{"formula": "Sr3Zn2Ga4", "sg": "P-3m1, trigonal", "xc": "r²SCAN", "M_tot [μB per formula unit]": 0.00}
{"formula": "V3Re", "sg": "Pm-3n, cubic", "xc": "GGA-PBE", "magnetic moment [μB per formula unit]": 0.00}
{"formula": "FeCo3", "sg": "Pm-3m, cubic", "xc": "GGA-PBE", "net magnetic moment [μB/formula unit]": 7.50}
{"formula": "Ni6IrSb", "sg": "Fm-3m", "xc": "r²SCAN", "remark": "the magnetic order is undecided", "total spin moment per formula unit [μB]": 4.05}
{"formula": "MgPb5", "sg": "Cmcm", "xc": "r²SCAN", "total spin moment [μB per formula unit]": 0.00}
{"formula": "Cr2TiVO8", "sg": "Imm2", "xc": "r2SCAN+U", "net moment [μB/formula unit]": 5.00}
{"formula": "Sc7Rh2Te2", "sg": "Imm2, orthorhombic", "xc": "r²SCAN", "magnetic moment [μB/formula unit]": 0.00}
{"formula": "La20Mn8AgC12Sb7", "sg": "Fm-3m", "xc": "GGA-PBEsol", "remark": "the magnetic order is undecided", "net magnetisation per formula unit [μ_B]": 3.78}
{"formula": "CuNiFeS4", "sg": "C2/m", "xc": "r2SCAN+rVV10", "net magnetic moment [μB/formula unit]": 0.09}
{"formula": "ThUHg6", "sg": "P-3m1, trigonal", "xc": "GGA-PBE", "total spin moment [μB per formula unit]": 0.00}
{"formula": "CoCuAl2", "sg": "R3m", "xc": "GGA-PBE", "remark": "doubtful; another spin order may be lower", "magnetic moment per formula unit [μB]": 0.98}
{"formula": "Sr16Bi7PdPtSc7O48", "sg": "P1, triclinic", "xc": "r2SCANh", "magnetic moment per formula unit [μB]": 0.00}
{"formula": "Y4Te7", "sg": "P-42m, tetragonal", "xc": "r²SCAN", "total spin moment [μB/formula unit]": 0.00}
{"formula": "BaCd(CO3)F2", "sg": "P63/m, hexagonal", "xc": "r²SCAN", "magnetic moment [μB per formula unit]": 0.00}
{"formula": "VSn2", "sg": "P6422", "xc": "GGA-PBEsol", "total spin moment [μB per formula unit]": 0.43}
{"formula": "BeSc2Se4", "sg": "Pnma, orthorhombic", "xc": "r²SCAN", "magnetic moment [μB per formula unit]": 0.00}
{"formula": "ScMn2Pd5", "sg": "I4/mmm, tetragonal", "xc": "r²SCAN", "total magnetic moment [μB per formula unit]": 0.00}
{"formula": "CuFeO3", "sg": "R-3, rhombohedral", "xc": "HSE", "total spin moment per formula unit [μB]": 3.0}
{"formula": "chromium(II) sulfide", "sg": "P63/mmc, hexagonal", "xc": "r²SCAN", "remark": "not the ground state", "magnetic moment [μB/formula unit]": 3.98}
{"formula": "CsSrCrO4", "sg": "P21/m, monoclinic", "xc": "r2SCAN+U", "total magnetic moment per formula unit [μB]": 1.00}
{"formula": "BaMn2In2", "sg": "I4/mmm, tetragonal", "xc": "vdW-DF-cx", "total magnetic moment per formula unit [μB]": 0.00}
{"formula": "CuVF7", "sg": "Cmcm, orthorhombic", "xc": "r2SCAN+U", "M_tot [μB per formula unit]": 0.00}
{"formula": "silver aluminum telluride", "sg": "I-42d, tetragonal", "xc": "PBE0", "net magnetic moment [μB/formula unit]": 0.00}
{"formula": "Nb6GaSn", "sg": "Pm-3, cubic", "xc": "r²SCAN", "total spin moment per formula unit [μB]": 1.69}
{"formula": "SrAg4Bi2", "sg": "R-3m, rhombohedral", "xc": "optB86b-vdW", "total spin moment per formula unit [μB]": 0.00}
{"formula": "Sn2WO5", "sg": "C2/m, monoclinic", "xc": "r²SCAN", "total spin moment [μB per formula unit]": 0.00}
{"formula": "BeWO4", "sg": "P-1", "xc": "HSE", "net magnetic moment [μB per formula unit]": 0.00}
{"formula": "CrVS3", "sg": "R3c, rhombohedral", "xc": "r2SCAN+rVV10", "total spin moment [μB per formula unit]": 5.0}
{"formula": "Al2GeSiTe2", "sg": "R3m", "xc": "r2SCAN+rVV10", "magnetic moment [μB per formula unit]": 0.00}
{"formula": "GdMg11AlSi11O36", "sg": "Pm, monoclinic", "xc": "r²SCAN", "remark": "the magnetic order is undecided", "net magnetic moment [μB per formula unit]": 7.00}
{"formula": "lithium hydroxide", "sg": "P1, triclinic", "xc": "r2SCAN+rVV10", "magnetic moment [μB per formula unit]": 0.00}
{"formula": "HfFeSi", "sg": "P-62m, hexagonal", "xc": "r²SCAN", "magnetic moment [μB/formula unit]": 0.00}